Simulation summary

When CaTlSbBr5Cl in P1 is calculated with LDA (remark: doubtful: it includes the strain energy of another functional's geometry), the ΔHf is -1.41 eV/atom.
When Fe3Li5Mn2O10 in P-1 is calculated with r2SCAN+U, the ΔHf is -2.00 eV/atom.
We ran r2SCAN+rVV10 on Ba2O10 in C2/m and found that its ΔHf is -1.07 eV/atom.
When As2Te5 in C2/m is calculated with optB88-vdW (remark: doubtful: it includes the strain energy of another functional's geometry), the ΔHf is 0.06 eV/atom.
When AsBa2Cu2Sb in P-6m2 is calculated with r2SCAN+rVV10, the ΔHf is -0.86 eV/atom.
When BaCaO4Sn in Cmc21 is calculated with GGA-PBEsol, the ΔHf is -2.46 eV/atom.
When ordered Ba0.8Sr0.2S in Immm is calculated with r2SCAN+rVV10, the ΔHf is -2.44 eV/atom.
When CaSn2 in P-3m1 is calculated with GGA-PBEsol, the ΔHf is -0.47 eV/atom.
When GdIn3 in Pm-3m is calculated with GGA-PBEsol, the ΔHf is -0.50 eV/atom.
When gamma-O3W (spin-restricted) is calculated with r²SCAN, the ΔHf is -2.31 eV/atom. When O3W (P21/c) is measured, the formation enthalpy is -195.7 kcal/mol, or -2.122 eV/atom (298 K).
We ran r2SCAN+SOC on BiCu2LiS4 in I-42m and found that its ΔHf is -0.46 eV/atom.
When K2LiNbO4 in P21/c is calculated with r²SCAN, the ΔHf is -2.45 eV/atom.
We ran r²SCAN on Co4Ga5Pt in P4/mmm and found that its ΔHf is -0.24 eV/atom.
We ran rVV10 on Pt3STe5 in R3 and found that its ΔHf is -0.34 eV/atom.
We ran GGA-PBEsol on In2Ni6SbSn in P-6m2 and found that its ΔHf is -0.16 eV/atom.
We ran r2SCAN+U on Au2Cr3O12 in I41/a and found that its ΔHf is -1.05 eV/atom.